{"formula": "beta-FeSi₂", "case": "iron vacancy (V_Fe), Wyckoff site 8f, x = 0, y = 0.19, z = 0.19, optimal growth conditions for forming this defect", "xc": "r2SCAN with HSE06 band edges", "defect formation energy at the valence band maximum (q = +1) [eV]": 2.03, "defect formation energy at the valence band maximum (q = 0) [eV]": 2.66}
{"formula": "Rb₃Tl₂I₅", "sg": "C2/m", "case": "barium incorporated on the rubidium sublattice (Ba_Rb), Wyckoff position 4i (0.2, 0, 0.8), at the chemical potential limit that most favours the defect", "xc": "r2SCAN+rVV10 with HSE06 band edges", "remark": "further charges may be stable", "defect formation energy at the valence band maximum (q = +1) [eV]": -1.71, "defect formation energy at the valence band maximum (q = 0) [eV]": 1.43}